| compound | space group | functional | result |
|---|---|---|---|
| monoclinic InAu7O4 | C2/m, #12 | TPSS | unit-cell volume (24 atoms) 447.1 Å³ |
| RhCd3Cu4 | I4/mmm | MACE-MPA-0 (machine-learned potential) | unit-cell volume (Z = 2) 246.9 Å³; volume per atom 15.43 Å³ |
| cubic CsRbKCrF6 | F-43m, #216 | r2SCAN | unit-cell volume 705.8 Å³; number of formula units Z 4 |
| trigonal Ge2Si | P-3m1, #164 | GFN1-xTB (tight binding) | unit-cell volume 140.7 Å³; number of formula units Z 2 |
| orthorhombic Y2TaTe5 | Pnma, #62 | r2SCAN+rVV10 | unit-cell volume (Z = 4) 898.6 Å³ |
| rhombohedral Cs2CrTe3O12 | R-3m, #166 | r2SCAN | unit-cell volume (hexagonal axes) 774.9 Å³; number of formula units Z 3 |
| hexagonal LiMo3N4 | P6_3/mmc, #194 | r2SCAN | unit-cell volume (Z = 2) 155.5 Å³ |
| trigonal HgZnTe2 | P3m1, #156 | PET-OMat-S+D3(BJ) (machine-learned potential) | unit-cell volume 379.3 Å³; number of formula units Z 3 |